Computed values

We ran r2SCAN with HSE06 band edges on zirconium on the lanthanum site in tetragonal LaVO4 (space group I41/amd, No. 141) (remark: further charges may be stable) and found that its donor level (+1/0) above E_v is 3.71 eV and its donor level (+1/0) below E_c is 0.87 eV.
When the hydrogen interstitial in CaV2O6 (space group C2/m, No. 12) is calculated with r2SCAN with HSE06 band edges, the donor level (+1/0) above E_v is 2.98 eV and the donor level (+1/0) below E_c is 1.53 eV.